r2SCAN+rVV10 with HSE06 band edges predicts that O vacancy in C20H14N2O2 (P-1) (site 2i at 0.4 0.92 0.67, in equilibrium with the phases into which the crystal would decompose) (remark: Its formation energy is below zero at every Fermi level, so either the crystal takes up this defect in bulk, or a competing phase that would limit it isn't listed) has a defect formation energy ΔHD,q (q = 0, EF = EV) of -0.29 eV.
r²SCAN gives LaCu2 (P6/mmm, no. 191) a net spin moment of 0.00 μB per atom.
r2SCAN+rVV10 predicts that the Cu3Au-type VIr3(111)/hexagonal BN(0001) interface (remark: this method failed a lab check: work of separation) has a W_sep of 0.51 J/m².
r²SCAN gives AgIn (Pm-3m) a D_calc of 8.923 g/cm3, a mean nearest-neighbor separation of 2.997 Å, a unit cell dimension a of 3.461 Å and a minimum nearest-neighbour distance for Ag of 2.997 Å.
r2SCAN with HSE06 band edges gives a missing B atom in Ba2Mg(BO3)2 (R-3m, no. 166) (at the allowed chemical potentials that minimize its formation energy) (remark: further charges may be stable) a defect formation energy ΔHD,q (q = +2, EF = EV) of 1.06 eV, a defect formation energy ΔHD,q (q = +1, EF = EV) of 1.49 eV, a defect formation energy ΔHD,q (q = 0, EF = EV) of 3.61 eV, a defect formation energy ΔHD,q (q = -1, EF = EV) of 5.68 eV, a defect formation energy ΔHD,q (q = -2, EF = EV) of 7.93 eV and a defect formation energy ΔHD,q (q = -3, EF = EV) of 10.62 eV.
r2SCAN+rVV10 predicts that K5O2Cl2 (C2/m, no. 12) has an O atomic magnetic moment μ(O) of 0.49 μB.
r2SCAN+rVV10 shifted to the HSE06 gap gives CsAgPuSe3 (Cmcm, no. 63) a n∞ of 2.79, an electronic part of the relative permittivity (εel) of 7.76, an index of refraction at 589 nm of 2.25, an optical birefringence (λ → ∞) of 0.698, a birefringence at 589 nm of 0.723 and a direct optical absorption onset E_onset at 1 μm⁻¹ of 1.29 eV.
HSE06 gives La3BiO6 (Cmc2_1, no. 36) a theoretical smallest direct band-gap energy Eg,dir of 3.09 eV and a theoretical energy gap including spin-orbit interaction of 2.87 eV.